Computed values

MACE-MPA-0 (machine-learned potential) gives Ca2LuCo7P3 (space group I-4m2) a unit cell volume of 376.6 Å³, a number of atoms in the cell of 26 and a volume per atom of 14.48 Å³.

r2SCAN meta-GGA predicts that tetragonal LiMgAlAs$_2$ (space group #115) has a unit cell volume (Z = 1) of 103.8 Å³.

SevenNet-0 (machine-learned potential) gives monoclinic SnGeSb$_2$Se$_2$Te$_3$ (space group #8) a unit cell volume (18 atoms) of 577.7 Å³.

r2SCAN+U predicts that monoclinic ZnNiTe$_3$O$_8$ (space group #5) has a unit cell volume of 751.9 Å³ and a number of formula units Z of 4.

RPBE predicts that Ag2CuAl (space group P3m1) has a unit cell volume (4 atoms) of 65.77 Å³ and a volume per atom of 16.44 Å³.

PET-MAD-S 1.6 (machine-learned potential) gives tetragonal CsCuC$_2$ (space group #131) a unit cell volume (8 atoms) of 225.8 Å³.

r2SCAN meta-GGA gives PdAuPb (space group Pnma) a unit cell volume of 236.9 Å³, a number of formula units Z of 4 and a volume per atom of 19.74 Å³.

r2SCAN meta-GGA predicts that tetragonal CaSnSe$_2$ (space group #123) has a unit cell volume (4 atoms) of 107.3 Å³.